{"compound": "Re(0001) on Ta2Si(112) (CuAl2 structure)", "method": "r2SCAN+rVV10", "W_sep [J/m2]": 4.80, "work of adhesion (capped at twice the metal surface energy) [J/m2]": 4.80, "angle of contact [degrees]": 60, "interfacial distance [Å]": 2.04}
{"compound": "Fm3̄m Al (100) covered by Im3̄m Cr (100)", "method": "r2SCAN+rVV10", "W_sep [J/m2]": 3.35, "shortest interatomic distance across the interface [Å]": 2.51, "contact potential difference [eV]": -0.53}
{"compound": "Pnma CaZrO₃ (100) covered by P6₃/mcm Zr₅Ge₃ (101̄0)", "method": "r2SCAN+rVV10", "remark": "this method failed a lab check: work of separation", "W_sep [J/m2]": 2.35}
{"compound": "F4̄3m TbNiSb (110) covered by F4̄3m SiGe (110)", "method": "r2SCAN+rVV10", "W_sep [J/m2]": 2.03, "shortest interatomic distance across the interface [Å]": 2.26, "interfacial dipole energy [eV]": 1.40}
{"compound": "P6₃/mmc MoS₂ (0001) covered by I4/mcm Hf₂Si (101)", "method": "r2SCAN+rVV10", "remark": "this method failed a lab check: work of separation", "W_sep [J/m2]": 1.14}
{"compound": "Fddd RuGa2(001) on R3m InSe(0001)", "method": "r2SCAN+rVV10", "W_sep [J/m2]": 0.62, "shortest interatomic distance across the interface [Å]": 2.57, "interfacial dipole energy [eV]": -0.17}
{"compound": "Pnma LaInO₃ (001) covered by Pna2₁ BiInO₃ (010)", "method": "r2SCAN+rVV10", "W_sep [J/m2]": 2.61, "shortest interatomic distance across the interface [Å]": 2.13, "interfacial dipole energy [eV]": 0.652}
{"compound": "P6/mmm LaGa2(10-11) on Pm-3m CoAl(110)", "method": "r2SCAN+rVV10", "W_sep [J/m2]": 2.60, "shortest interatomic distance across the interface [Å]": 2.33, "contact potential difference [eV]": -1.31}
{"compound": "interface between Mo (110) and CeO₂ (110) (fluorite structure)", "method": "r2SCAN+rVV10", "remark": "this method failed a lab check: a work of adhesion's change between two substrates", "W_sep [J/m2]": 2.37, "work of adhesion (capped at twice the metal surface energy) [J/m2]": 2.37, "angle of contact [degrees]": 107}
{"compound": "Pnma SrCaSn (100) covered by R3̄m MgCN₂ (011̄2)", "method": "r2SCAN+rVV10", "W_sep [J/m2]": 0.636, "shortest interatomic distance across the interface [Å]": 2.54, "interfacial dipole energy [eV]": 0.0189}
{"compound": "I4/mmm Ba₂HfS₄ (001) covered by P4₁2₁2 Ti₅Si₄ (001)", "method": "r2SCAN+rVV10", "remark": "this method failed a lab check: work of separation", "W_sep [J/m2]": 1.45}
{"compound": "P-3m1 Sb2Te(0001) on Fm-3m Rb2TeCl6(111)", "method": "r2SCAN+rVV10", "remark": "this method failed a lab check: work of separation", "W_sep [J/m2]": 0.22}
{"compound": "F4̄3m ScPtSb (110) covered by Pbcn W₂C (101)", "method": "r2SCAN+rVV10", "remark": "this method failed a lab check: work of separation", "W_sep [J/m2]": 2.94}
{"compound": "Pm3̄m Sc₃InN (100) covered by Pm3̄m TbHg (110), fit 4", "method": "r2SCAN+rVV10", "W_sep [J/m2]": 2.06, "shortest interatomic distance across the interface [Å]": 2.43, "contact potential difference [eV]": 0.339}
{"compound": "interface between Ir (001) and CaCO₃ (101̄4) (calcite structure)", "method": "r2SCAN+rVV10", "remark": "this method failed a lab check: a work of adhesion's change between two substrates", "W_sep [J/m2]": 0.87, "work of adhesion (capped at twice the metal surface energy) [J/m2]": 0.87, "angle of contact [degrees]": 139}
{"compound": "interface between Ag (001) and SiO₂ (110) (rutile structure)", "measured": "Ag on SiO2: work of adhesion = 0.174 J/m² (1373 K, liquid metal, in He-5%H2, sessile drop)", "method": "r2SCAN+rVV10", "remark": "this method failed a lab check: a work of adhesion's change between two substrates", "W_sep [J/m2]": 0.82, "work of adhesion (capped at twice the metal surface energy) [J/m2]": 0.82, "angle of contact [degrees]": 112}
{"compound": "F4̄3m SiGe (110) covered by Pnma NaMgF₃ (001)", "method": "r2SCAN+rVV10", "W_sep [J/m2]": 0.930, "shortest interatomic distance across the interface [Å]": 1.80, "interfacial dipole energy [eV]": -2.21}
{"compound": "R3̄m Sr₃V₂O₈ (011̄2) covered by I4₁/amd HfSiO₄ (110), fit 2", "method": "r2SCAN+rVV10", "W_sep [J/m2]": 1.30, "shortest interatomic distance across the interface [Å]": 1.80, "interfacial dipole energy [eV]": 1.01}
{"compound": "Pnnm RuSb₂ (010) covered by Pmn2₁ Cu₂MgSiS₄ (110)", "method": "r2SCAN+rVV10", "W_sep [J/m2]": 0.44, "shortest interatomic distance across the interface [Å]": 2.59, "interfacial dipole energy [eV]": -0.41}
{"compound": "C2/m Nb₂Se (100) covered by I4/mcm Mo₅Si₃ (101)", "method": "r2SCAN+rVV10", "W_sep [J/m2]": 2.72, "shortest interatomic distance across the interface [Å]": 2.45, "contact potential difference [eV]": 0.633}
{"compound": "interface between Zn (0001) and N-terminated MoN (112̄0) (δ-MoN structure)", "method": "r2SCAN+rVV10", "W_sep [J/m2]": 0.740, "work of adhesion (capped at twice the metal surface energy) [J/m2]": 0.743, "angle of contact [degrees]": 73.3, "interfacial distance [Å]": 2.02}
{"compound": "P6₃/mmc MoTe₂ (0001) covered by P4̄m2 InGaSb₂ (112) [zincblende (110)]", "method": "r2SCAN+rVV10", "W_sep [J/m2]": 0.237, "shortest interatomic distance across the interface [Å]": 3.67, "interfacial dipole energy [eV]": -0.00817}
{"compound": "Fddd Sc₂Se₃ (001) covered by F4̄3m GaSb (110)", "method": "r2SCAN+rVV10", "W_sep [J/m2]": 0.300, "shortest interatomic distance across the interface [Å]": 2.58, "interfacial dipole energy [eV]": 0.185}
{"compound": "Sb(0001) on TiN(001) (rock salt structure)", "method": "r2SCAN+rVV10", "W_sep [J/m2]": 0.79, "work of adhesion (capped at twice the metal surface energy) [J/m2]": 0.60, "angle of contact [degrees]": 0, "interfacial distance [Å]": 2.90}